| Formula | Space group | Case | Functional | Remark | Result |
|---|---|---|---|---|---|
| beta-Si3N4 | - | V_Si-P_Si | PBE0 | the host may rearrange around P_Si–v_Si(-2); P_Si–v_Si can rearrange into a lower defect | triple acceptor level (-2/-3) above E_v 3.17 eV |
| Sb2O2Se | I4/mmm, tetragonal | - | PBE0 | - | average volume per atom 16.6 Å3/atom |
| Ca3P | Pnma, orthorhombic | - | r²SCAN+rVV10 | - | worst-axis resistivity scaling figure of merit ρ_0 × λ 217 ×10⁻¹⁶ Ω m²; transport spin polarisation 90 % |
| CuAuIn2S4 | Fmm2, orthorhombic | - | r²SCAN | - | energy separation between the two highest valence bands 0.07 eV |